BaAl2Ge2O8 (P-3) / PBEsol / lowest optical phonon frequency at Γ (imaginary shown as negative) 75.38 cm^-1 / relative permittivity ε_r (electronic contribution, averaged over directions) 2.814 / polarization-averaged long-wavelength refractive index 1.677 / signed birefringence (n_ε − n_ω) 0.007
BaRhCoSb2 (I-4m2) / r2SCAN / lowest optical phonon frequency at Γ (imaginary shown as negative) 51.38 cm^-1
Cu5Ge (R32), +2.4% biaxial strain in the (0001) plane, other dimensions held / r2SCAN / lowest optical phonon frequency at Γ (imaginary shown as negative) 100.9 cm^-1
ZnO (zinc oxide) (P63mc) / rigid-ion Morse (force field) / lowest optical phonon frequency at Γ (imaginary shown as negative) 30.32 cm^-1